Calculated properties

Crystal & Symmetry & Theory & Result \\
\hline
Cs3Rb3BaI8 & No. 166 & r2SCAN+rVV10 & Vzz at the Cs nucleus -2.80 ×10²¹ V/m²; asymmetry parameter of the electric field gradient at Cs 0.29; absolute value of eQV_zz/h at the cesium nucleus 0.232 MHz; highest NQR transition frequency for Cs 0.049 MHz; Vzz at the Rb nucleus 0.83 ×10²¹ V/m²; asymmetry parameter of the electric field gradient at Rb 0.48 \\
A15 V3Pt & Pm-3n & r²SCAN & Vzz at the V nucleus 0.48 ×10²¹ V/m²; asymmetry parameter of the electric field gradient at V 0.17; absolute value of eQV_zz/h at the vanadium nucleus 0.598 MHz; highest NQR transition frequency for V 0.128 MHz \\